DFT results

With r²SCAN, we obtain for Fr3ZnF6 [Fm-3m] a Fermi-level DOS including spin-orbit effects of 0.34 per eV per atom. With r²SCAN, we obtain for La2RhPd3Sn4 [P-4m2] a Fermi-level DOS including spin-orbit effects of 0.59 per eV per atom. Calculations on FePd2Pt [P4/mmm] with r²SCAN yield a Fermi-level DOS including spin-orbit effects of 0.75 per eV per atom. Calculations on Sc6MgTe2 [P-62m] with r²SCAN yield a Fermi-level DOS including spin-orbit effects of 0.82 per eV per atom. Calculations on Nb4WGe3 [I4/mcm] with r²SCAN yield a Fermi-level DOS including spin-orbit effects of 0.57 per eV per atom. Calculations on YCu4Sn [F-43m] with r²SCAN yield a Fermi-level DOS including spin-orbit effects of 0.58 per eV per atom. With r²SCAN, we obtain for Ba2PdAu3Sn4 [P-4m2] a Fermi-level DOS including spin-orbit effects of 0.47 per eV per atom. Calculations on AuSn2S [R-3m] with r²SCAN yield a Fermi-level DOS including spin-orbit effects of 0.38 per eV per atom. Calculations on Ag2PbCuBr6 [P1] with r²SCAN+U+rVV10 yield a Fermi-level DOS including spin-orbit effects of 0.33 per eV per atom. Calculations on SrIr2Zn2B [P4/mmm] with r²SCAN yield a Fermi-level DOS including spin-orbit effects of 0.37 per eV per atom. Calculations on Ra2EuUO6 [P21/c] with r²SCAN yield a Fermi-level DOS including spin-orbit effects of 1.06 per eV per atom. Calculations on Li5IrO6 [C2/m] with r²SCAN yield a Fermi-level DOS including spin-orbit effects of 0.33 per eV per atom and an atomization energy per atom with SOC of 4.29 eV atom⁻¹.